Computed values

ordered Au3In0.75Al0.25 (P4/mmm) by r2SCAN → energy above hull 44 meV/atom, cohesive energy 3.37 eV/atom, states at Fermi level 0.31 per eV per atom, unenhanced Sommerfeld coefficient 2.92 mJ/(mol K²), density 15.77 g/cm³, formation energy with spin-orbit coupling -0.131 eV/atom